compound  symmetry  method  remark  result
D1a MoNi₄  -  r2SCAN+rVV10  -  conventional cell volume (Z = 2) 112.2 Å³; volume per atom 11.22 Å³
AlInGa₂O₆  R3, No. 146  DFT-PBE  -  conventional cell volume (hexagonal axes) 312.8 Å³; number of formula units Z 3
YPd₃Ge  P4mm, No. 99  DFT-r2SCAN  -  conventional cell volume 91.21 Å³; number of formula units Z 1
CdPb₄Te₅  I4/mmm, No. 139  DFT-r2SCAN  -  conventional cell volume (Z = 2) 672.9 Å³; volume per atom 33.65 Å³
K₂RhInH₆  R3̄m, No. 166  DFT-HSE06  -  conventional cell volume (hexagonal axes) 951.6 Å³; number of formula units Z 6
MnFe₂PdPt₂  P4mm, No. 99  MACE-MPA-0 (machine-learned potential)  not the ground state  conventional cell volume 86.11 Å³; number of formula units Z 1
CeNi2Ge2  I4/mmm  DFT-PBEsol  -  conventional cell volume (10 atoms) 160.8 Å³
Nb₃Os₂CuSn₃  Cc, No. 9  DFT-r2SCAN  -  conventional cell volume 707.0 Å³; number of formula units Z 4; volume per atom 19.64 Å³
TaCo4Al3  I4/mmm  EAM (force field)  -  conventional cell volume (Z = 2) 217.7 Å³
Ga  Fm3̄m, No. 225  DFT-r2SCAN  -  conventional cell volume 71.31 Å³; number of atoms in the cell 4; volume per atom 17.83 Å³
ZnV₂O₆  Amm2, No. 38  DFT-r2SCAN  -  conventional cell volume 266.9 Å³; number of formula units Z 2
Ti₂NbMo₃N₆  R3, No. 146  PET-OMat-S (machine-learned potential)  -  conventional cell volume (hexagonal axes) 364.9 Å³; number of formula units Z 3
Sr₃Fe₂(SeO₃)₆  R3̄c, No. 167  r2SCAN+U  -  conventional cell volume (hexagonal axes) 2655 Å³; number of formula units Z 6
TiNb₂C₂  Immm, No. 71  DFT-HSE06  -  conventional cell volume 127.1 Å³; number of atoms in the cell 10
Ti₂SnO₆  P3̄1m, No. 162  DFT-HSE06  -  conventional cell volume 96.00 Å³; number of atoms in the cell 9
Ti₂TaNbRu₂Al₁₀  I4/mmm, No. 139  optB88-vdW  -  conventional cell volume (32 atoms) 499.9 Å³
ZrPd₂Au  I4/mmm, No. 139  DFT-r2SCAN  -  conventional cell volume (Z = 2) 133.7 Å³; volume per atom 16.71 Å³
CuGeAl2Se5  P3m1  DFT (LDA)  -  conventional cell volume 176.1 Å³; number of atoms in the cell 9
Na2ScSbS4  P2/m  BLYP  -  conventional cell volume 186.3 Å³; number of atoms in the cell 8
Mg3ZnSi2O8  R-3m  DFT-PBE  -  conventional cell volume (hexagonal axes, 42 atoms) 409.3 Å³; volume per atom 9.746 Å³
Zn₂InSb₂  Fmm2, No. 42  DFT-r2SCAN  -  conventional cell volume (40 atoms) 1030 Å³
Ti₂SiMoC₄  P3m1, No. 156  DFT-HSE06  -  conventional cell volume 97.14 Å³; number of formula units Z 1
BaMg₂Cd₄  Pnma, No. 62  DFT-r2SCAN  -  conventional cell volume 714.8 Å³; number of formula units Z 4
TbY₂Si₆  R3̄m, No. 166  DFT-PBEsol  not the ground state  conventional cell volume (hexagonal axes) 496.8 Å³; number of formula units Z 3